## MgNi₂In [P6₃/mmc, #194]
r2SCAN+rVV10 results
volume of the unit cell (8 atoms): 118.8 Å³

## PdCu₄ [P4₂/m, #84]
r2SCAN meta-GGA results
conventional cell volume: 244.4 Å³
number of atoms in the cell: 20
volume per atom: 12.22 Å³

## CrMnFe [P3̄m1, #164]
r2SCAN meta-GGA results
volume of the conventional unit cell: 75.60 Å³
number of formula units Z: 2
volume per atom: 12.60 Å³

## VWS4 [C2/m]
rVV10 results
unit cell volume (Z = 4): 432.6 Å³
volume per atom: 18.02 Å³

## NiPt₂Ag [P4/mmm, #123]
r2SCAN meta-GGA results
conventional cell volume: 58.64 Å³
number of formula units Z: 1

## LaAu₃Sn₂ [P6/mmm, #191]
r2SCAN meta-GGA results
cell volume V: 140.3 Å³
number of formula units Z: 1

## Y₂ScSi₂ [P4/mbm, #127]
r2SCAN meta-GGA results
conventional cell volume: 223.2 Å³
number of atoms in the cell: 10

## SrSnSe₂ [P4/mmm, #123]
DFT-LDA results
unit cell volume: 109.8 Å³
number of formula units Z: 1